DFT results

[r2SCAN+U] BNi2O6V in Pnma, #62: largest local spin moment inside an integration sphere = 1.66 μB, average spin splitting in the highest 1 eV of occupied states = 0.015 eV, average spin splitting within 1 eV above the conduction band minimum = 0.005 eV, ΔE (lowest non-altermagnetic order minus lowest altermagnetic order) = 0.5 meV per magnetic atom
[r2SCAN+rVV10] C3H10Cl2N2 in P21/c, #14: electron DOS effective mass = 6.6 mₑ, conduction-band effective DOS at 300 K = 4.2e+20 per cm³, E_CB2 − E_CB1 = 0.00 eV, mh = 8.6 mₑ, hole DOS mass mdh = 6.4 mₑ, effective density of states at the valence band edge at 300 K = 4.1e+20 per cm³